Calculated properties

Compound	Space group	Functional	Result
CsNaSe	No. 129	r2SCAN+rVV10	unit cell volume (6 atoms) 196.7 Å³
MoW$_2$VS$_8$	No. 25	r2SCAN+D3(BJ)	unit cell volume (12 atoms) 212.2 Å³; volume per atom 17.69 Å³
HfAg	No. 129	r2SCAN meta-GGA	cell volume V (Z = 2) 77.24 Å³
Cs$_4$HClF$_2$	No. 10	r2SCAN+rVV10	cell volume V 249.8 Å³; number of atoms in the cell 8; volume per atom 31.23 Å³
LaLuSi2	Amm2	HSE06 hybrid DFT	unit cell volume 184.3 Å³; number of formula units Z 2; volume per atom 23.04 Å³
SrCa3Po4	Pm-3m	LAK	unit cell volume 303.1 Å³; number of atoms in the cell 8
GaSb (gallium(III) antimonide)	No. 205	PBE+D3(BJ)	unit cell volume 424.2 Å³; number of atoms in the cell 16
Ga3AlSeTeS4	Cm	DFT (PBEsol)	unit cell volume (20 atoms) 465.3 Å³
Rb$_2$Cr$_2$Se$_2$S	No. 12	r2SCAN+rVV10	unit cell volume 369.9 Å³; number of atoms in the cell 14
Pb$_2$S$_3$	No. 12	r2SCAN+rVV10	cell volume (10 atoms) 269.0 Å³; volume per atom 26.90 Å³
HfZr$_2$Pt	No. 44	r2SCAN meta-GGA	unit cell volume 161.1 Å³; number of atoms in the cell 8; volume per atom 20.14 Å³
Ag$_2$BeSiSe$_4$	No. 82	r2SCAN+rVV10	unit cell volume (Z = 2) 352.0 Å³
Ca2CuO2Cl2	I4/mmm	PET-OMAD-S (machine-learned potential)	unit cell volume (14 atoms) 218.6 Å³
LiScHfCoCu$_2$Al$_3$	No. 6	DFT (PBEsol)	conventional cell volume 134.5 Å³; number of atoms in the cell 9; volume per atom 14.95 Å³
Cu$_9$SbAs$_2$S$_{12}$	No. 121	HSE06 hybrid DFT	cell volume 905.8 Å³; number of formula units Z 2
HgZn$_3$Te$_4$	No. 38	PET-MAD-S 1.6 (machine-learned potential)	unit cell volume 482.9 Å³; number of formula units Z 2; volume per atom 30.18 Å³
CdSe	Fm-3m	PET-OMat-S (machine-learned potential)	conventional cell volume (Z = 4) 189.9 Å³; volume per atom 23.74 Å³
LaIr$_3$	No. 166	DFT (PBEsol)	cell volume (hexagonal axes, Z = 9) 653.1 Å³
Mg$_2$SSe	No. 166	PET-OMat-S (machine-learned potential)	volume of the unit cell (hexagonal axes) 232.0 Å³; number of atoms in the cell 12
HgGeS	No. 59	DFT (PBEsol)	volume of the unit cell 134.7 Å³; number of atoms in the cell 6; volume per atom 22.44 Å³
WTaFe2	Fm-3m	DFT (PBEsol)	cell volume (Z = 4) 216.3 Å³
BaPbTi$_2$O$_6$	No. 99	DFT (PBEsol)	volume of the conventional unit cell (10 atoms) 124.6 Å³
Ag2HgSe2	P21/c	r2SCAN+rVV10	volume of the conventional unit cell 224.7 Å³; number of formula units Z 2; volume per atom 22.47 Å³
face-centered cubic gold	-	DFT-LDA	volume of the unit cell 66.08 Å³; number of atoms in the cell 4
CaAg$_2$Ga$_3$	No. 191	PET-MAD-S 1.6 (machine-learned potential)	volume of the unit cell (Z = 1) 115.3 Å³
Na$_2$LiTl$_2$Br$_5$	No. 12	HSE06 hybrid DFT	unit cell volume 612.1 Å³; number of atoms in the cell 20; volume per atom 30.60 Å³
SrZn$_2$	No. 74	DFT (PBE)	conventional cell volume (Z = 4) 290.6 Å³
Sr4Mg3	I4/mmm	r2SCAN meta-GGA	unit-cell volume (Z = 2) 561.3 Å³; volume per atom 40.09 Å³
D022-scandium trialuminide	No. 139	r2SCAN+rVV10	unit cell volume 139.9 Å³; number of atoms in the cell 8; volume per atom 17.49 Å³
GeP$_2$S	No. 31	r2SCAN+rVV10	unit cell volume (8 atoms) 169.9 Å³; volume per atom 21.24 Å³
CaPbS$_2$	No. 129	r2SCAN meta-GGA	cell volume V 200.6 Å³; number of formula units Z 2
Mg$_2$ScN	No. 166	r2SCAN meta-GGA	unit cell volume (hexagonal axes, 12 atoms) 210.9 Å³